DFT results

Au5 Ba1 in F-43m by DFT (PBEsol) => volume of the conventional unit cell (Z = 4) 496.3 Å³, volume per atom 20.68 Å³
Cr1 Eu3 O6 in Cmc21 by r2SCAN meta-GGA => unit-cell volume 587.6 Å³, number of atoms in the cell 40, volume per atom 14.69 Å³
Au1 Bi2 La1 Zn1 in P3m1 by DFT (PBEsol) => unit cell volume (Z = 1) 144.1 Å³
B2 Ni1 Re1 in Amm2 by DFT (PBEsol) => volume of the conventional unit cell (8 atoms) 71.83 Å³
wurtzite gallium phosphide in P63mc by r2SCAN meta-GGA => volume of the conventional unit cell (Z = 2) 81.04 Å³
Ga5 N6 Sc1 in R3 by MACE-MPA-0 (machine-learned potential) => cell volume (hexagonal axes, 36 atoms) 432.5 Å³
B2 Ni1 Ti2 in Cmmm by r2SCAN meta-GGA => unit cell volume 104.6 Å³, number of atoms in the cell 10
Mg3 Sn1 Zn2 in P4/mmm by r²SCAN+SOC => unit cell volume 116.9 Å³, number of formula units Z 1